First-principles data

orthorhombic GdIrGe (Pnma, no. 62)
functional: DFT (r2SCAN)
net magnetisation: 0.00 μB per formula unit

tetragonal Ti5AlBi (I4/mmm, no. 139)
functional: DFT (r2SCAN)
net magnetisation: 0.00 μB per formula unit

triclinic P3O2Cl2F9 (P1, no. 1)
functional: r²SCAN+D4
net magnetisation: 0.00 μB per formula unit

Co5Pt2Ni (R3m)
functional: DFT (r2SCAN)
remark: another spin order may be lower
net magnetisation: 10.68 μB per formula unit

xenotime-type gadolinium arsenate
functional: PBEsol+U
remark: other calculations of this phase find no net moment
net magnetisation: 7.00 μB per formula unit

NiZn2 (Immm)
functional: DFT (r2SCAN)
net magnetisation: 0.00 μB per formula unit

orthorhombic Ti6MnFe5 (Immm, no. 71)
functional: DFT (r2SCAN)
net magnetisation: 0.00 μB per formula unit

SmMnGe (P4/nmm)
functional: MS-B86bl
remark: another spin order may be lower
net magnetisation: 8.59 μB per formula unit

hexagonal Hf2V3Ge (P6_3/mmc, no. 194)
functional: DFT (PBE)
net magnetisation: 0.00 μB per formula unit

monoclinic ZnInTe (Cm, no. 8)
functional: r²SCAN+rVV10
net magnetisation: 0.00 μB per formula unit

tetragonal manganese distannide (MnSn2) (P4/mmm, no. 123)
functional: DFT (PBEsol)
remark: not the ground state
net magnetisation: 2.97 μB per formula unit

monoclinic VMoW2O10 (Cm, no. 8)
functional: DFT (PBEsol)
remark: another spin order may be lower
net magnetisation: 1.56 μB per formula unit

SnGeO4 (P21/c)
functional: DFT (r2SCAN)
net magnetisation: 0.00 μB per formula unit

triclinic Pt2WO5 (P1, no. 1)
functional: DFT (r2SCAN)
remark: the magnetic order is undecided
net magnetisation: 0.22 μB per formula unit

CuGeO3 (Pbam)
functional: r²SCAN+U
net magnetisation: 0.00 μB per formula unit

orthorhombic NaZnH3 (Pbcm, no. 57)
functional: DFT (r2SCAN)
net magnetisation: 0.00 μB per formula unit

orthorhombic LuZrN2 (Pmma, no. 51)
functional: DFT (PBEsol)
net magnetisation: 0.00 μB per formula unit

trigonal Pb2GaO3Br (P3, no. 143)
functional: r²SCAN+rVV10
net magnetisation: 0.00 μB per formula unit

hexagonal Y2Al5C5 (P-6m2, no. 187)
functional: DFT (PBEsol)
net magnetisation: 0.00 μB per formula unit

trigonal Zr3CrSe8 (P-3m1, no. 164)
functional: TM
remark: another spin order may be lower
net magnetisation: 2.54 μB per formula unit

Li2AuCoO4 (Pm)
functional: DFT (PBEsol)
net magnetisation: 0.00 μB per formula unit

trigonal Bi4GeSe7 (P-3m1, no. 164)
functional: r²SCAN+rVV10
net magnetisation: 0.00 μB per formula unit

orthorhombic RbPtPaTe3 (Cmcm, no. 63)
functional: r²SCAN+rVV10
net magnetisation: 0.00 μB per formula unit

monoclinic LiBe3H7 (C2, no. 5)
functional: DFT (r2SCAN)
net magnetisation: 0.00 μB per formula unit